- Hf₂CdC (R3̄m): PET-OMat-S (machine-learned potential) (remark: without LO-TO splitting) top zone-centre optical mode 595 cm-1
- a-HfO₂/Hf₃Zn interface: r2SCAN meta-GGA (remark: a learned potential made the glass; this method failed a lab check: effective work function on HfO₂) gate electrode EWF 3.554 eV
- CdTeMoO₆ (P4̄2₁m): r2SCAN+rVV10 computed E_gap 3.5 eV; vs measured: band gap 3.59 eV (tetragonal)
- TiNi4Ir (C2/m): r2SCAN + spin-orbit coupling orbital magnetic moment of titanium with spins along [1 0 −0.16] -0.004 Bohr magnetons, m_orb(Ti) for M ∥ b -0.002 Bohr magnetons
- Pd₂Ge (101̄0)/Ba₃GeO (010): r2SCAN+rVV10 (remark: this method failed a lab check: work of separation) interfacial work of separation 1.35 J m⁻²
- SrMnTeO₆ (P312): r2SCAN+U bulk modulus K 109 GPa
- Ba₂AgZn₄Ge₃ (P4̄m2): r2SCAN meta-GGA mean interband ε″ (800–2500 nm) 23
- Ba₅GaI₅ (C2/m): r2SCAN+rVV10 computed E_gap 0.0 eV
- GeSi₇ (P4̄3m): r2SCAN+rVV10 net spin moment 0.0 μB per atom
- MoTeSe (R3m): r2SCAN+rVV10 vibrational free energy at 50 K 33 meV per atom, vibrational free energy at 100 K 29 meV per atom, vibrational free energy at 200 K 12 meV per atom, vibrational free energy at 298 K -16 meV per atom, vibrational free energy at 600 K -146 meV per atom, vibrational free energy at 1000 K -377 meV per atom
- CrFeAs (F-43m): r2SCAN meta-GGA reflectance dip wavelength 530 nm, reflectance at the dip 40 %
- K2SeS (P63mc): DFT (PBEsol) lowest zone-centre optic mode frequency (negative when imaginary) 44.63 cm-1
- KZnAs (P63/mmc), (0001) surface, ending in half a plane of K over ZnAs: r2SCAN+rVV10 (remark: The ionisation energy lies outside the usual range, so it may be wrong) E_surf 0.6 J m⁻²
- SrCo(SeO₄)₂ (R3̄), at a temperature of 300 K: r2SCAN+U frequency at which the normalised accumulated lattice thermal conductivity reaches 50% 54 cm-1, frequency at which the normalised accumulated lattice thermal conductivity reaches 90% 221 cm-1
- LiTl₂NpSe₄ (P2/m): r2SCAN+rVV10 me* (19° from [101̄]) 0.80 m0, electron mass parallel to the b-axis 1.3 m0, me* (10° from [101]) 4.1 m0
- CsBaVO4 (Pnma): r2SCAN shifted to the HSE06 gap threshold energy for direct absorption of 1 per micrometer 5.66 eV, computed onset energy in excess of the band gap Eg 0.01 eV, threshold energy for direct absorption of 10 per micrometer 5.74 eV, direct absorption coefficient at 589 nm 0.00 per μm, theoretical maximum power conversion efficiency of a 0.5 μm thick solar cell from direct absorption 0.0 %